Simulation summary

At the r²SCAN+U+rVV10 level, Cs4MnGe3Br12 in Im-3m shows a magnetic moment of 0.00 μB per atom.
According to r²SCAN, NaCl-type platinum monocarbide has a magnetic moment of 0.00 μB per atom.
According to r²SCAN, SmRuGe in P4/nmm (on the lattice of SmFeGe) has a magnetic moment of 2.05 μB per atom.
According to r²SCAN, Sr3CuZn3 in Imm2 has a magnetic moment of 0.00 μB per atom.
According to r²SCAN+rVV10, V<sub>2</sub>OI<sub>2</sub> in I4/mmm, tetragonal has a magnetic moment of 0.00 μB per atom.
According to r²SCAN+rVV10, In<sub>8</sub>AsP<sub>7</sub> in F-43m, cubic has a magnetic moment of 0.00 μB per atom.
According to optB88-vdW, nickel has a magnetic moment of 0.60 μB per atom. Experiment gives it a saturation moment per atom of 0.604 μB (fcc, 0 K).
According to r²SCAN, RhSr<sub>4</sub>O<sub>6</sub> in R-3c, rhombohedral has a magnetic moment of 0.09 μB per atom.